At the r²SCAN+rVV10 with HSE06 band edges level, Ag3PS4(010)/HgF2(111) shows a band offset VBM(film) − VBM(substrate) of 1.98 eV and a band offset CBM(film) − CBM(substrate) of 1.79 eV.
According to r²SCAN+rVV10 with HSE06 band edges, MgSiAs2(100)/MgGeAs2(100), coincidence cell 3 (remark: not checked against measurements) has a band offset VBM(film) − VBM(substrate) of -0.22 eV and a band offset CBM(film) − CBM(substrate) of 0.02 eV.
According to r²SCAN+rVV10 with HSE06 band edges, I-42d MgGeAs2(001) on Pnma LaYO3(100) has a band offset VBM(film) − VBM(substrate) of 2.97 eV and a band offset CBM(film) − CBM(substrate) of -1.88 eV.
According to r²SCAN+rVV10 with HSE06 band edges, AlN(10-10)/Ca4P2O(110), coincidence cell 2 has a band offset VBM(film) − VBM(substrate) of -2.44 eV and a band offset CBM(film) − CBM(substrate) of 1.17 eV.